Calculated properties

CsCl-type CsBr in Pm-3m (-0.8% biaxial strain in the (110) plane) was studied in DFT-r2SCAN, where its atomic volume equals 40.0 Å³/atom.
Within DFT-r2SCAN, a small electron polaron in Cd2SnSiP4 in #82 (remark: no self-trapped carrier was found) is found to have an energy gain upon self-trapping of 0.00 eV.
Within r2SCAN+U, NiIn2SnO6 in R3 is found to have an atomic volume of 11.9 Å³/atom.
B3N2P in C222 (at 3 GPa) was studied in DFT-PBEsol, where its atomic volume equals 7.6 Å³/atom.